Computed values

## TiPtCuZn (I-4m2)
HISS+SOC results
calculated band gap Eg: 0.0 eV